1. Rh3Zr (P63/mmc, no. 194): DFT (r2SCAN) magnetic moment per formula unit 0.00 μB
2. AlNSc2V (P4/mmm, no. 123): DFT-PBEsol (remark: another spin order may be lower) total spin moment 0.83 μB/formula unit
3. Rb2K4O3 (I4/mmm): DFT (r2SCAN) total magnetic moment 0.00 μB/formula unit
4. VSb3Te8 (R-3m): r2SCAN+rVV10 (remark: another spin order may be lower) net moment 1.48 μB per formula unit
5. B2BaS (P4/mmm, no. 123): DFT (r2SCAN) total spin moment per formula unit 0.00 μB
6. Na2Li2BaP2 (R-3m): r2SCAN+rVV10 magnetic moment per formula unit 0.00 μB
7. Co2Ge2Sm (I4/mmm, no. 139): DFT (r2SCAN) (remark: doubtful: the cells may be in different spin or electronic states, so their differences needn't come from the stated change; other calculations of this phase find no net moment) net magnetic moment per formula unit 5.57 μB
8. MoO6SbSc (Pna21, no. 33): r2SCAN+rVV10 total magnetic moment 0.00 μB/formula unit
9. CNSY3 (P3m1, no. 156): HSEsol magnetic moment 0.00 μB/formula unit
10. YPd2In (P63/mmc): DFT (r2SCAN) net magnetic moment per formula unit 0.00 μB
11. AlCrW (Pnma, no. 62): DFT (r2SCAN) net magnetic moment per formula unit 0.00 μB
12. Ce2KSe4 (Imma, no. 74): r2SCAN+rVV10 total spin moment 1.00 μB/formula unit
13. S4VZr (P2/m, no. 10): HSEsol (remark: another spin order may be lower) net magnetic moment per formula unit 1.00 μB
14. CuGePt14 (P2/m, no. 10): DFT (r2SCAN) total magnetic moment per formula unit 0.00 μB
15. Ba4Bi2Cd2O12 (P1, no. 1): DFT (r2SCAN) total magnetic moment 0.00 μB/formula unit
16. Cu2NiPS4 (I-4, no. 82): DFT (r2SCAN) net moment 0.00 μB per formula unit
17. Ni3Sc4Si (Pmm2, no. 25): DFT (r2SCAN) net magnetic moment 0.00 μB per formula unit
18. Ca2O3S3V2 (Fmm2, no. 42): DFT (r2SCAN) (remark: not the ground state; doubtful: it relaxed to a cell whose proportions differ from the given one's by over 8%) net magnetic moment 2.0 μB per formula unit
19. GaN2V4 (Cmcm, no. 63): DFT (r2SCAN) magnetic moment 0.00 μB per formula unit
20. NpO5Sr2 (C2/c, no. 15): r2SCAN+U total magnetic moment 0.00 μB/formula unit
21. F6SrV (Cmme, no. 67): PBE+U (remark: another spin order may be lower) net moment 1.00 μB/formula unit
22. Hf2TeI2 (R-3m): r2SCAN+rVV10 magnetic moment 0.00 μB per formula unit
23. CrF6KZn (R-3m, no. 166): r2SCAN+U net magnetic moment 0.00 μB/formula unit
24. OsSi3W (I4mm, no. 107): DFT (r2SCAN) net magnetic moment 0.00 μB per formula unit
25. GeSSe (I212121, no. 24): r2SCAN+rVV10 net moment 0.00 μB/formula unit
26. SrCdSbP (P4/nmm): r2SCAN+rVV10 magnetic moment 0.00 μB/formula unit
27. rock-salt AsTm (Fm-3m, no. 225): DFT-PBEsol (remark: doubtful: the cells may be in different spin or electronic states, so their differences needn't come from the stated change; other calculations of this phase find no net moment) total magnetic moment 1.59 μB per formula unit
28. Fe2Se4V (C2/m, no. 12): DFT (r2SCAN) magnetic moment 0.00 μB per formula unit
29. Sc2RhPuO8 (Cmmm): DFT (r2SCAN) total spin moment 0.00 μB per formula unit
30. Cl3IPu2 (C2/m, no. 12): r2SCAN+U total spin moment 12.0 μB per formula unit
31. Ba3Ga2N4 (Pnna): hybrid DFT (HSE06) magnetic moment per formula unit 0.00 μB
32. BaBe3B (P63/mmc): DFT (r2SCAN) (remark: the magnetic order is undecided) magnetic moment 0.33 μB/formula unit